Cr2TaWN4 in P3 by r²SCAN (remark: doubtful: it includes the strain energy of another functional's geometry) => energy relative to the P3m1 order -47.43 meV/atom